At the DFT-r2SCAN level, tetragonal Na4UO5 (#87) (600 K) shows a κL ∥ a (within one 100 nm grain) of 1.7 W m-1 K-1, a lattice thermal conductivity along the b axis within a single 100 nm grain of 1.7 W m-1 K-1 and an intragranular κ_lat along the c axis (grain size 100 nm) of 2.7 W m-1 K-1.
At the r2SCAN+U level, tetragonal Sr10FeRu4O20 (#87) (300 K) shows a κL ∥ a (within one 100 nm grain) of 2.7 W m-1 K-1, a lattice thermal conductivity along the b axis within a single 100 nm grain of 2.7 W m-1 K-1 and an intragranular κ_lat along the c axis (grain size 100 nm) of 2.2 W m-1 K-1.
At the DFT-r2SCAN level, Li2TiF6 (P42/mnm) (at 300 K) shows a κL ∥ a (within one 100 nm grain) of 2.8 W m-1 K-1, a lattice thermal conductivity along the b axis within a single 100 nm grain of 2.8 W m-1 K-1 and an intragranular κ_lat along the c axis (grain size 100 nm) of 2.0 W m-1 K-1.
At the r2SCAN+rVV10 level, tetragonal ZnInGaTe4 (#82) (300 K) shows a κL ∥ a (within one 100 nm grain) of 2.8 W m-1 K-1, a lattice thermal conductivity along the b axis within a single 100 nm grain of 2.8 W m-1 K-1 and an intragranular κ_lat along the c axis (grain size 100 nm) of 1.9 W m-1 K-1.
According to r2SCAN+rVV10, orthorhombic DySI (#59) (300 K) has a κL ∥ a (within one 100 nm grain) of 2.6 W m-1 K-1, a lattice thermal conductivity along the b axis within a single 100 nm grain of 2.4 W m-1 K-1 and an intragranular κ_lat along the c axis (grain size 100 nm) of 0.34 W m-1 K-1.
According to DFT-r2SCAN, Zn2OSe (I-42d) (at 300 K) has a κL ∥ a (within one 100 nm grain) of 5.7 W m-1 K-1, a lattice thermal conductivity along the b axis within a single 100 nm grain of 5.7 W m-1 K-1 and an intragranular κ_lat along the c axis (grain size 100 nm) of 5.9 W m-1 K-1.
According to DFT-r2SCAN, BaB4Se7 (Pmn21) (at 300 K) has a κL ∥ a (within one 100 nm grain) of 1.6 W m-1 K-1, a lattice thermal conductivity along the b axis within a single 100 nm grain of 2.6 W m-1 K-1 and an intragranular κ_lat along the c axis (grain size 100 nm) of 2.9 W m-1 K-1.
At the DFT-r2SCAN level, orthorhombic Al5P3Se3 (#25) (600 K) shows a κL ∥ a (within one 100 nm grain) of 7.9 W m-1 K-1, a lattice thermal conductivity along the b axis within a single 100 nm grain of 2.7 W m-1 K-1 and an intragranular κ_lat along the c axis (grain size 100 nm) of 3.5 W m-1 K-1.
According to DFT-r2SCAN, Rb2Zr3OF12 (R-3m) (at 600 K) has a κL ∥ a (within one 100 nm grain) of 1.1 W m-1 K-1, a lattice thermal conductivity along the b axis within a single 100 nm grain of 1.1 W m-1 K-1 and an intragranular κ_lat along the c axis (grain size 100 nm) of 0.60 W m-1 K-1.
At the r2SCAN+rVV10 level, monoclinic Ba6Te5Se (#12) (300 K) shows a κL ∥ a (within one 100 nm grain) of 3.5 W m-1 K-1, a lattice thermal conductivity along the b axis within a single 100 nm grain of 3.0 W m-1 K-1 and an intragranular κ_lat along the c axis (grain size 100 nm) of 3.5 W m-1 K-1.
According to DFT-r2SCAN, monoclinic Cu2(PO4)(OH) (#14) (300 K) has a κL ∥ a (within one 100 nm grain) of 1.0 W m-1 K-1, a lattice thermal conductivity along the b axis within a single 100 nm grain of 0.89 W m-1 K-1 and an intragranular κ_lat along the c axis (grain size 100 nm) of 1.1 W m-1 K-1.
At the r2SCAN+U level, orthorhombic CoSn2O5 (#63) (300 K) shows a κL ∥ a (within one 100 nm grain) of 4.5 W m-1 K-1, a lattice thermal conductivity along the b axis within a single 100 nm grain of 4.2 W m-1 K-1 and an intragranular κ_lat along the c axis (grain size 100 nm) of 4.7 W m-1 K-1.
At the r2SCAN+U level, monoclinic Ag2NiRhF8 (#10) (300 K) shows a κL ∥ a (within one 100 nm grain) of 1.1 W m-1 K-1, a lattice thermal conductivity along the b axis within a single 100 nm grain of 2.4 W m-1 K-1 and an intragranular κ_lat along the c axis (grain size 100 nm) of 1.3 W m-1 K-1.
According to DFT-r2SCAN, triclinic CuSO4·H2O (#2) (300 K) has a lattice thermal conductivity along the b axis within a single 100 nm grain of 1.8 W m-1 K-1 and an intragranular κ_lat along the c axis (grain size 100 nm) of 1.9 W m-1 K-1.
According to r2SCAN+rVV10, Rb2CdCl2F2 (I4/mmm) (at 300 K) has a κL ∥ a (within one 100 nm grain) of 1.8 W m-1 K-1, a lattice thermal conductivity along the b axis within a single 100 nm grain of 1.8 W m-1 K-1 and an intragranular κ_lat along the c axis (grain size 100 nm) of 0.90 W m-1 K-1.
At the r2SCAN+rVV10 level, Ba3SrTe4 (Cmmm) (at 300 K) shows a κL ∥ a (within one 100 nm grain) of 4.2 W m-1 K-1, a lattice thermal conductivity along the b axis within a single 100 nm grain of 3.7 W m-1 K-1 and an intragranular κ_lat along the c axis (grain size 100 nm) of 4.4 W m-1 K-1.
At the DFT-r2SCAN level, rhombohedral MgPdF6 (#148) (300 K) shows a κL ∥ a (within one 100 nm grain) of 6.4 W m-1 K-1, a lattice thermal conductivity along the b axis within a single 100 nm grain of 6.4 W m-1 K-1 and an intragranular κ_lat along the c axis (grain size 100 nm) of 8.8 W m-1 K-1.
At the DFT-r2SCAN level, monoclinic Er2OS2 (#14) (300 K) shows a κL ∥ a (within one 100 nm grain) of 2.2 W m-1 K-1, a lattice thermal conductivity along the b axis within a single 100 nm grain of 2.8 W m-1 K-1 and an intragranular κ_lat along the c axis (grain size 100 nm) of 2.5 W m-1 K-1.
According to DFT-r2SCAN, orthorhombic SrWON2 (#29) (300 K) has a κL ∥ a (within one 100 nm grain) of 4.9 W m-1 K-1, a lattice thermal conductivity along the b axis within a single 100 nm grain of 4.7 W m-1 K-1 and an intragranular κ_lat along the c axis (grain size 100 nm) of 3.9 W m-1 K-1.
At the r2SCAN+U level, rhombohedral Zn2FeRh3O8 (#166) (600 K) shows a κL ∥ a (within one 100 nm grain) of 8.8 W m-1 K-1, a lattice thermal conductivity along the b axis within a single 100 nm grain of 8.8 W m-1 K-1 and an intragranular κ_lat along the c axis (grain size 100 nm) of 6.7 W m-1 K-1.